Hf₂VN₃ (space group P3̄m1) by r²SCAN → conventional cell volume (12 atoms) 127.8 Å³
SnHfSiO₆ (space group P2) by revPBE → conventional cell volume 185.9 Å³, number of atoms in the cell 9, volume per atom 20.65 Å³